According to r²SCAN+rVV10, potassium hexachlorotantalate(IV) (I4/mmm) has a volume of the conventional unit cell (Z = 2) of 472.5 Å³.

At the PBEsol level, Nb2ZrN3 (P-3m1) shows a volume of the conventional unit cell (Z = 1) of 65.35 Å³ and a volume per atom of 10.89 Å³.

According to PET-OMAD-S+D3(BJ) (machine-learned potential), C6H7NO3 (P21/m) has a volume of the conventional unit cell (34 atoms) of 304.4 Å³.

At the LAK level, SnCd3Se4 (Pm-3m) shows a volume of the conventional unit cell (8 atoms) of 202.9 Å³.

According to r²SCAN+rVV10, Zr2AgIn (Cmmm) has a volume of the conventional unit cell of 164.4 Å³ and a number of atoms in the cell of 8.

At the optB88-vdW level, C15 Pt2Er shows a volume of the conventional unit cell of 448.1 Å³, a number of atoms in the cell of 24 and a volume per atom of 18.67 Å³.

According to r2SCAN, Ti3Mg2N2 (R-3m) has a volume of the conventional unit cell (hexagonal axes) of 295.9 Å³ and a number of formula units Z of 3.

At the r2SCAN level, ZnV5 (Cmmm) shows a volume of the conventional unit cell of 159.8 Å³, a number of atoms in the cell of 12 and a volume per atom of 13.31 Å³.